Computed values

orthorhombic Cu6Pd6Y (Immm, No. 71) was studied in DFT-r2SCAN, where its avg. Bader vol. (Y) equals 14.1 Å³, its avg. Bader vol. (Pd) equals 16.9 Å³ and its avg. Bader vol. (Cu) equals 11.5 Å³.